r2SCAN meta-GGA predicts that Hg at infinite dilution in Hf$_{4}$BN$_{3}$ in Pm$\bar{3}$m has a heat of solution of Hg of 5.32 eV, a heat of solution of Hg at saturation of 5.42 eV and a change of volume by one atom of Hg of 21.5 Å³.